We ran r2SCAN shifted to the HSE06 gap on Na2HgThS4 [P2/m] and found that its calculated excess of the optical onset over the energy gap is 0.75 eV, its E_onset (direct absorption, α = 10/μm) is 3.22 eV, its direct-transition absorption coefficient α(589 nm) is 0.00 per μm and its ideal solar cell efficiency for a 0.5 μm thick absorber with direct absorption only is 7.8 %. We ran r2SCAN shifted to the HSE06 gap on Na3GdF7 [P1] and found that its calculated excess of the optical onset over the energy gap is 0.00 eV and its direct-transition absorption coefficient α(589 nm) is 0.00 per μm. When Fr2NiPo2 [Immm] is calculated with r2SCAN+rVV10 shifted to the HSE06 gap, the calculated excess of the optical onset over the energy gap is 0.49 eV, the E_onset (direct absorption, α = 10/μm) is 2.12 eV, the direct-transition absorption coefficient α(589 nm) is 6.2 per μm and the ideal solar cell efficiency for a 0.5 μm thick absorber with direct absorption only is 19.8 %. We ran r2SCAN+U shifted to the HSE06 gap on MoSbO5 [P2_1/c] and found that its calculated excess of the optical onset over the energy gap is 0.10 eV, its E_onset (direct absorption, α = 10/μm) is 3.84 eV, its direct-transition absorption coefficient α(589 nm) is 0.00 per μm and its ideal solar cell efficiency for a 0.5 μm thick absorber with direct absorption only is 12.7 %. We ran r2SCAN+rVV10 shifted to the HSE06 gap on PaOSI [R3m] and found that its calculated excess of the optical onset over the energy gap is 0.16 eV, its E_onset (direct absorption, α = 10/μm) is 1.98 eV, its direct-transition absorption coefficient α(589 nm) is 14 per μm and its ideal solar cell efficiency for a 0.5 μm thick absorber with direct absorption only is 23.4 %. When BaSn2O3 [Pnna] is calculated with r2SCAN shifted to the HSE06 gap, the calculated excess of the optical onset over the energy gap is 0.48 eV, the E_onset (direct absorption, α = 10/μm) is 2.48 eV, the direct-transition absorption coefficient α(589 nm) is 2.3 per μm and the ideal solar cell efficiency for a 0.5 μm thick absorber with direct absorption only is 16.5 %. We ran r2SCAN+U shifted to the HSE06 gap on Li4MnO4 [P-1] and found that its calculated excess of the optical onset over the energy gap is 0.33 eV, its E_onset (direct absorption, α = 10/μm) is 4.13 eV, its direct-transition absorption coefficient α(589 nm) is 0.00 per μm and its ideal solar cell efficiency for a 0.5 μm thick absorber with direct absorption only is 9.4 %. We ran r2SCAN shifted to the HSE06 gap on Na3RuO4 [C2/m] and found that its calculated excess of the optical onset over the energy gap is 0.06 eV, its E_onset (direct absorption, α = 10/μm) is 2.95 eV, its direct-transition absorption coefficient α(589 nm) is 0.00 per μm and its ideal solar cell efficiency for a 0.5 μm thick absorber with direct absorption only is 8.9 %. When AgPbSeF [P4/nmm] is calculated with r2SCAN shifted to the HSE06 gap, the calculated excess of the optical onset over the energy gap is 0.41 eV, the E_onset (direct absorption, α = 10/μm) is 2.40 eV, the direct-transition absorption coefficient α(589 nm) is 0.00 per μm and the ideal solar cell efficiency for a 0.5 μm thick absorber with direct absorption only is 11.8 %. When C12H14N2O4Zn [P-1] is calculated with r2SCAN+rVV10 shifted to the HSE06 gap, the calculated excess of the optical onset over the energy gap is 0.00 eV, the E_onset (direct absorption, α = 10/μm) is 2.62 eV, the direct-transition absorption coefficient α(589 nm) is 0.00 per μm and the ideal solar cell efficiency for a 0.5 μm thick absorber with direct absorption only is 10.9 %. When CsZnScTe3 [Cmcm] is calculated with r2SCAN+rVV10 shifted to the HSE06 gap, the calculated excess of the optical onset over the energy gap is 0.09 eV, the E_onset (direct absorption, α = 10/μm) is 2.45 eV, the direct-transition absorption coefficient α(589 nm) is 2.6 per μm and the ideal solar cell efficiency for a 0.5 μm thick absorber with direct absorption only is 25.0 %. We ran r2SCAN+rVV10 shifted to the HSE06 gap on KNaCuBr4 [P-1] and found that its calculated excess of the optical onset over the energy gap is 0.04 eV, its E_onset (direct absorption, α = 10/μm) is 1.95 eV, its direct-transition absorption coefficient α(589 nm) is 12 per μm and its ideal solar cell efficiency for a 0.5 μm thick absorber with direct absorption only is 24.9 %. When CsRbVS3 [C2/m] is calculated with r2SCAN+rVV10 shifted to the HSE06 gap, the calculated excess of the optical onset over the energy gap is 0.14 eV, the E_onset (direct absorption, α = 10/μm) is 3.51 eV, the direct-transition absorption coefficient α(589 nm) is 0.00 per μm and the ideal solar cell efficiency for a 0.5 μm thick absorber with direct absorption only is 12.8 %. We ran r2SCAN+rVV10 shifted to the HSE06 gap on BaPrAlSe4 [P2_1/m] (remark: 4f levels left out) and found that its calculated excess of the optical onset over the energy gap is 1.08 eV, its E_onset (direct absorption, α = 10/μm) is 3.64 eV, its direct-transition absorption coefficient α(589 nm) is 0.00 per μm and its ideal solar cell efficiency for a 0.5 μm thick absorber with direct absorption only is 4.2 %. We ran r2SCAN+U shifted to the HSE06 gap on ZnCr(BO3)2 [R-3] and found that its calculated excess of the optical onset over the energy gap is 0.42 eV, its E_onset (direct absorption, α = 10/μm) is 2.21 eV, its direct-transition absorption coefficient α(589 nm) is 0.00 per μm and its ideal solar cell efficiency for a 0.5 μm thick absorber with direct absorption only is 14.1 %. When ordered K2NaAs0.5P0.5 [P-6m2] is calculated with r2SCAN+rVV10 shifted to the HSE06 gap, the calculated excess of the optical onset over the energy gap is 0.22 eV, the E_onset (direct absorption, α = 10/μm) is 2.15 eV, the direct-transition absorption coefficient α(589 nm) is 9.1 per μm and the ideal solar cell efficiency for a 0.5 μm thick absorber with direct absorption only is 24.3 %.